Calculated properties

At the r2SCAN+rVV10 with HSE06 band edges level, Fm-3m LiBr(100) on I-4 ZnGa2Te4(100) shows a valence offset (film less substrate) of -1.35 eV and a conduction offset (film less substrate) of 3.25 eV.

According to r2SCAN, La₃Pd₄Sn₄ in Immm has a nearest neighbours (Pd–Sn) of 2.63 Å and a nearest neighbours (La–Pd) of 3.35 Å.

According to DD-RSH-CAM, a Si-site vacancy in Ga₂SiS in I-42d (remark: further charges may be stable) has a transition level above valence band (+2/0) of 0.42 eV, a transition level below conduction band (+2/0) of 1.70 eV, a transition level above valence band (0/-2) of 1.16 eV and a transition level below conduction band (0/-2) of 0.96 eV.

According to r2SCAN+rVV10, fergusonite NdNbO₄(010) deposited on monoclinic HfSe₃(101) has a work of separation of 0.515 J/m², a shortest distance across of 2.29 Å and an interface dipole of -0.711 eV.

According to r2SCAN with spin–orbit coupling, electrons in BaSr2Sc2O6 in I4/mmm has a highest power factor over relaxation time (300 K) of 5.8 ×10¹⁰ W/(m K² s), a highest power factor over relaxation time (600 K) of 12 ×10¹⁰ W/(m K² s) and a highest power factor over relaxation time (900 K) of 17 ×10¹⁰ W/(m K² s).

At the r2SCAN level, a neutral N-site vacancy in wurtzite-derived ZnSiN₂ (4a site (0.06, 0.6, 0.35), N-rich conditions) shows a unrelaxed formation energy of 5.78 eV and a change of net moment of 1 μB.

According to r2SCAN+rVV10, 119Sn Mössbauer spectroscopy of RbSnBr₂F in P2₁/m has an isomer shift against CaSnO3 or SnO2 (Sn) of 3.67 mm/s, a quadrupole splitting (Sn) of 1.28 mm/s, a field gradient Vzz (Sn) of -15.3 ×10²¹ V/m² and a field gradient's asymmetry (Sn) of 0.18.

According to r2SCAN, Hf₆FeP₂ in P-62m has a mean Bader basin volume (Hf) of 16.2 Å³, a mean Bader basin volume (Fe) of 19.2 Å³ and a mean Bader basin volume (P) of 22.4 Å³.

According to r2SCAN+U+rVV10, Mn₂PdO₆ in C2/m (at a temperature of 300 K) has a lattice thermal conductivity (a) of 67 W/(m K), a lattice thermal conductivity (b) of 180 W/(m K) and a lattice thermal conductivity (c) of 53 W/(m K).

At the r2SCAN level, FeNi₆Pt₁₂ in R-3 shows a field gradient Vzz (Fe) of 0.17 ×10²¹ V/m², a field gradient's asymmetry (Fe) of 0.00, a field gradient Vzz (Ni) of -2.98 ×10²¹ V/m², a field gradient's asymmetry (Ni) of 0.82, a quadrupole coupling size (Ni) of 11.7 MHz and a highest NQR line (Ni) of 6.45 MHz.

At the r2SCAN+rVV10 level, C₇H₄S₃ in C2/c shows an electron mass (at 3° from the normal to the bc plane) of 5.5 m_e, an electron mass (along b) of 11 m_e and an electron mass (at 3° from c) of 12 m_e.

According to HSE06, C₈H₃BrO₄Zn in P2₁/c has a calculated band gap of 4.2 eV.

At the r2SCAN+rVV10 level, fcc Au(110) deposited on cubic CuI(110) (remark: this method failed a lab check: work of separation) shows a work of separation of 0.985 J/m².

According to HSE06, NaNbCl₆ in P2₁/c has a calculated band gap of 3.4 eV.

According to GW (G₀W₀@r2SCAN), alpha-Zn2V2O7 in C2/c has a calculated band gap of 4.6 eV.

At the r2SCAN, with independent particles level, Nd6TbSe8 in Fm-3m shows a film's extinction coefficient k at 365 nm of 0.62 and a film's refractive index n at 365 nm of 2.52.